DFT results

Calculations on tin selenohypodiphosphate (Sn2P2Se6) (space group P21/c) with PBE0 yield a unit-cell volume of 540.8 Å³, a number of formula units Z of 2 and a volume per atom of 27.04 Å³. With optB88-vdW, we obtain for MgRb2C2O6 (space group R-3m) a cell volume V (hexagonal axes, 33 atoms) of 433.6 Å³ and a volume per atom of 13.14 Å³. Calculations on SnRhLa (space group P-62m) with GGA-PBEsol yield a volume of the conventional unit cell of 200.4 Å³ and a number of formula units Z of 3. With GGA-PBE, we obtain for Fe9CrMo2Tb (space group Imm2) a conventional cell volume of 344.8 Å³, a number of formula units Z of 2 and a volume per atom of 13.26 Å³. Calculations on Th4N2Sb2SO (space group C222) with GGA-PBEsol yield a unit cell volume of 442.0 Å³ and a number of formula units Z of 2. With GGA-PBEsol, we obtain for C54 titanium disilicide a unit cell volume (24 atoms) of 331.1 Å³. With r²SCAN+rVV10, we obtain for MnSrP (space group P4/nmm) a unit-cell volume (Z = 2) of 145.9 Å³. Calculations on Sc8AsP5Se2 (space group Immm) with SevenNet-l3i5 (machine-learned potential) yield a cell volume of 622.1 Å³, a number of atoms in the cell of 32 and a volume per atom of 19.44 Å³. With PET-MAD-S 1.6 (machine-learned potential), we obtain for NbZn (space group P21/m) a conventional cell volume of 64.32 Å³ and a number of formula units Z of 2. With GGA-PBEsol, we obtain for CuNaS (space group P63/mmc) a unit cell volume (6 atoms) of 105.4 Å³. With r2SCAN meta-GGA, we obtain for Ni6NaGe4 (space group R-3m) a cell volume V (hexagonal axes) of 417.8 Å³ and a number of atoms in the cell of 33. With HSE06 hybrid DFT, we obtain for RbCrSe2 (space group C2/c) (remark: doubtful: it relaxed to a cell whose proportions differ from the given one's by over 8%) a conventional cell volume of 537.1 Å³ and a number of formula units Z of 4. With HSE06 hybrid DFT, we obtain for GaIn4As3Bi2 (space group R3m) a cell volume V (hexagonal axes) of 930.8 Å³ and a number of formula units Z of 3. Calculations on Mo2HfWS8 (space group P-6m2) with GFN1-xTB (tight binding) (remark: doubtful: it relaxed to a cell whose proportions differ from the given one's by over 8%) yield a unit cell volume of 221.0 Å³ and a number of formula units Z of 1. With PET-MAD-S 1.6+D3(BJ) (machine-learned potential), we obtain for zincblende mercury sulfide a unit-cell volume (8 atoms) of 205.7 Å³. With r²SCAN+rVV10, we obtain for 2H-lanthanum dibromide a unit cell volume (6 atoms) of 202.1 Å³ and a volume per atom of 33.68 Å³.